Zr₅Ti₂N₇ (zirconium titanium nitride) [R3̄m]
functional: SevenNet-0 (machine-learned potential)
elastic stiffness constant C44: 141.9 GPa
Poisson's ratio (Hill): 0.322

intermetallic MoPd₉Cu₂ [P4/mmm]
functional: r2SCAN
resistivity–mean free path product along the worst axis: 13.8 ×10⁻¹⁶ Ω m²

K₂MgCr₂O₈·2H₂O [P1̄]
functional: r2SCAN
H 1s orbital occupancy per atom: 0.3
occupied H 1s band center relative to the valence band maximum: -6.78 eV

intermetallic Sc₅Ru₄Au [P4/mmm]
functional: r2SCAN
DOS at the Fermi level: 0.47 per eV per atom

C₁₄H₁₀Hg₂S₂ [P1̄]
functional: r²SCAN+rVV10
energy above the convex hull: 397 meV/atom
E_coh: 4.71 eV atom⁻¹
density: 3.21 g/cm^3
energy of formation including the spin-orbit interaction: 0.244 eV atom⁻¹

HfZn2Sb [I-4m2]
functional: PBEsol
lowest zone-centre optic mode frequency (negative when imaginary): 83.76 1/cm
phonon-limited in-plane resistivity ρab at 300 K: 18.46 micro-ohm cm
c-axis resistivity due to electron-phonon scattering at 300 K: 29.48 micro-ohm cm
total EPC strength λ: 0.338
electron mean free path λ (300 K): 8.351 nm

a-As₄₅Te₅₅ (at.%)
functional: r²SCAN+rVV10
remark: a learned potential made the glass; this method failed its lab check; its conductivities tend to be low
Allen–Feldman κ at 100 K: 0.133 W/m·K
Allen–Feldman κ at 150 K: 0.138 W/m·K
Allen–Feldman κ at 200 K: 0.140 W/m·K
Allen–Feldman κ at 250 K: 0.141 W/m·K
Allen–Feldman κ at 400 K: 0.142 W/m·K
Allen–Feldman κ at 500 K: 0.142 W/m·K

Ag₂CoAlF₇ (silver cobalt aluminum fluoride) [P1̄]
functional: r²SCAN+U and HSE06
vibrational frequency with the highest IR intensity: 599 1/cm
integrated intensity of the strongest infrared absorption band: 449 km/mol
summed IR intensity ΣI_IR: 2856 km/mol
highest LO frequency of the IR-active modes: 681 1/cm

CrAgGe2 [Amm2]
functional: r2SCAN
density: 6.71 g/cm^3
ΔE vs. competing phases: 115 meV/atom
E_coh: 3.42 eV atom⁻¹
DOS at the Fermi level: 0.29 per eV per atom

Ga₂Ge₂O₇ [C2/m], niobium dopant on a germanium site (Nb_Ge), 1 in every 6 substituted
functional: LDA
computed maximum gap around the Fermi energy: 2.101 eV
computed electronic gap between occupied and empty levels: 0.000 eV

intermetallic MgIrPtGa [F4̄3m]
functional: r2SCAN
Ir 5d orbital occupancy per atom: 8.4
occupied Ir 5d band center relative to the Fermi level: -3.11 eV
Pt 5d orbital occupancy per atom: 9.1
occupied Pt 5d band center relative to the Fermi level: -4.28 eV
Ga 4s orbital occupancy per atom: 1.2
occupied Ga 4s band center relative to the Fermi level: -8.26 eV

Ba(ClO₄)₂ (barium perchlorate) [Fddd], holes in the valence band
functional: HSE06 with spin–orbit coupling
remark: The holes are so heavy that they may hop rather than move in bands, which the calculation assumes
peak relaxation-time-normalized power factor at 300 K: 12 ×10¹⁰ W/(m K² s)
peak relaxation-time-normalized power factor at 600 K: 14 ×10¹⁰ W/(m K² s)
peak relaxation-time-normalized power factor at 900 K: 13 ×10¹⁰ W/(m K² s)